DFT results

When HfIrGa5 (No. 123) is calculated with PBEsol, the unit cell volume (7 atoms) is 116.8 Å³.

When Nb4AsP3 (No. 5) is calculated with PBE, the unit cell volume is 262.3 Å³ and the number of formula units Z is 2.

We ran r2SCAN+rVV10 on Ag2AlSbTe4 (No. 82) and found that its unit cell volume (Z = 2) is 534.2 Å³.

When Sm(CO3)(OH) (P212121) is calculated with r2SCAN, the unit cell volume (Z = 4) is 294.8 Å³ and the volume per atom is 10.53 Å³.

We ran r2SCAN+rVV10 on RbSbCl6 (rubidium hexachloroantimonate(V)) (No. 15) and found that its unit cell volume (Z = 4) is 875.8 Å³.

We ran PBE on NiTi2Te4 (No. 12) and found that its unit cell volume is 322.0 Å³ and its number of formula units Z is 2.

We ran PBEsol on GaInO3 (No. 155) and found that its unit cell volume (hexagonal axes, 30 atoms) is 335.5 Å³.

When BaZn4O5 (No. 36) is calculated with r2SCAN, the unit cell volume (40 atoms) is 547.2 Å³.

When Rb4PtO2 (No. 166) is calculated with r2SCAN+rVV10, the unit cell volume (hexagonal axes) is 502.5 Å³, the number of atoms in the cell is 21 and the volume per atom is 23.93 Å³.

We ran r2SCAN on LiAlSi7As2 (P-3m1) and found that its unit cell volume is 457.8 Å³ and its number of atoms in the cell is 22.

We ran rMS-RPBEl on Rh2CuAl3 (P3m1) and found that its unit cell volume is 85.14 Å³ and its number of formula units Z is 1.

We ran GFN1-xTB (tight binding) on ordered Al0.75Ga0.25P (No. 215) and found that its unit cell volume is 173.2 Å³ and its number of atoms in the cell is 8.